Within rVV10, OsO4 (space group C2/c) is found to have an a-axis length of 9.259 Å, a b of 4.409 Å, a c lattice constant of 8.436 Å and a ∠(a, c) of 116.56 °.
α-V2CoO6 (space group C2/m) was studied in derived from displacements and Berry phases for the dielectric response (r2SCAN+U), where its ω_min of the polar optical modes equals 163 cm^-1.
NbK2Br6 (space group P21/c) was studied in r2SCAN+rVV10, where its n-type DOS effective mass equals 2.6 m₀, its 300 K effective density of conduction-band states NC equals 1e+20 per cm³, its energy of the next same-spin conduction band above the lowest conduction band equals 0.00 eV, its absolute energy difference between the majority- and minority-spin conduction band edges equals 0.47 eV, its effective mass (holes) equals 3.5 m₀ and its mdh* equals 2.8 m₀.
Within r2SCAN, Al2Rh3Zr (space group P4/mmm) is found to have a G of 89.6 GPa, a Young's modulus E of 234 GPa, a lateral contraction ratio ν of 0.30, a crystallographic density Dx of 8.59 g cm⁻³, a bulk modulus (K) of 199 GPa and an elastic anisotropy index Aᵁ of 0.11.
N-type conduction in SnSr3Se4 (space group P4/mmm) was studied in HSE06 + spin-orbit coupling, where its peak τ-scaled power factor σS²/τ at 300 K equals 8.5 ×10¹⁰ W/(m K² s), its peak τ-scaled power factor σS²/τ at 600 K equals 16 ×10¹⁰ W/(m K² s) and its peak τ-scaled power factor σS²/τ at 900 K equals 34 ×10¹⁰ W/(m K² s).
MgHf2ZrRh4 (space group R-3m) was studied in r2SCAN, where its n(Hf 5d) per atom summed over filled states equals 2.9, its band center ε_5d − EF of occupied Hf states equals -3.29 eV, its n(Zr 4d) per atom summed over filled states equals 2.9, its band center ε_4d − EF of occupied Zr states equals -3.47 eV, its n(Rh 4d) per atom summed over filled states equals 8.4 and its band center ε_4d − EF of occupied Rh states equals -3.29 eV.
AgRhP2O8 (space group P-1) was studied in r2SCAN, where its rms displacement of Ag along the a axis at 298 K equals 0.088 Å, its r.m.s. amplitude of vibration of silver parallel to the b axis at 298 K equals 0.109 Å, its rms displacement of Ag along c at 298 K equals 0.080 Å, its rms displacement of Rh along the a axis at 298 K equals 0.061 Å, its r.m.s. amplitude of vibration of rhodium parallel to the b axis at 298 K equals 0.061 Å and its rms displacement of Rh along c at 298 K equals 0.066 Å.
SrBaSbI (space group R3m) was studied in HSE06, where its enthalpy of formation equals -1.59 eV/atom.